First-principles data

formula  symmetry  method  result
Zn$_{3}$In$_{6}$P$_{8}$  I$\bar{4}$m2, no. 119  r2SCAN+rVV10  volume of the conventional unit cell (Z = 2) 789.5 Å³
AlNbCSi  R3m, no. 160  PBE  volume of the conventional unit cell (hexagonal axes, 12 atoms) 160.5 Å³